DFT results

SrLaMn3O7 (P21); r2SCAN; magnetic moment: 0.33 μB/atom
D019 Fe₃Ga; PBE; magnetic moment: 1.66 μB/atom
Na2IBr (R-3m); r2SCAN+rVV10; magnetic moment: 0.00 μB/atom
CaPdGeSi2 (I4mm); PBEsol; magnetic moment: 0.00 μB/atom
sulfuric acid (#15); r2SCAN; magnetic moment: 0.00 μB/atom
Rb₂PtAs₂ (#63); r2SCAN+rVV10; magnetic moment: 0.00 μB/atom
Li2GeSe3 (Cmc21); r2SCAN; magnetic moment: 0.00 μB/atom
lithium zinc vanadate (#82); r2SCAN; magnetic moment: 0.00 μB/atom